crystal	symmetry	functional	remark	result
Sr2Rh3ZnSn4	P-4m2	r2SCAN	-	volume of the conventional unit cell 226.5 Å³; number of atoms in the cell 10
PrYThAl$_4$	#44	r2SCAN	-	cell volume 357.7 Å³; number of formula units Z 2
Al6BAs7	R3m	PET-OMat-S (machine-learned potential)	-	volume of the unit cell (hexagonal axes) 933.9 Å³; number of formula units Z 3; volume per atom 22.24 Å³
Au4Al2Sn3BiSb2	I-42m	r2SCAN+SOC	-	volume of the unit cell 585.5 Å³; number of atoms in the cell 24
NiPt	#187	PET-OMat-S (machine-learned potential)	-	unit cell volume (Z = 1) 27.06 Å³; volume per atom 13.53 Å³
MnP-type PtSi	-	SevenNet-l3i5 (machine-learned potential)	-	unit cell volume (Z = 4) 123.1 Å³
LiRuCl$_6$	#148	SevenNet-l3i5 (machine-learned potential)	not the ground state	volume of the conventional unit cell (hexagonal axes, 24 atoms) 548.6 Å³
YRu$_2$Si$_2$	#139	r2SCAN	-	volume of the unit cell (Z = 2) 165.4 Å³; volume per atom 16.54 Å³
SrCa$_2$Ga$_9$	#166	HSE06	-	volume of the unit cell (hexagonal axes) 757.0 Å³; number of formula units Z 3
CsCuF$_6$	#148	r2SCAN+rVV10	-	unit cell volume (hexagonal axes) 373.2 Å³; number of atoms in the cell 24
Li2SOH2	Pmn21	r2SCAN	-	unit cell volume (12 atoms) 131.1 Å³
Ca2ZrO4	I4/mmm	LAK	-	unit-cell volume 205.3 Å³; number of formula units Z 2